formula  symmetry  system  method  result
Sc6P5Se  C2/m  -  r2SCAN  EFG tensor eigenvalue Vzz for Se -0.19 ×10²¹ V/m²; Se quadrupolar asymmetry parameter ηQ 0.59
Bi2HgAgSr2  P3m1, no. 156  under biaxial strain of +0.75% in the (0001) plane  MACE-MPA-0 (machine-learned potential)  ΔE vs. the undeformed cell 0.459 meV atom⁻¹; average in-plane stress (σxx + σyy)/2 (tensile > 0) 0.291 GPa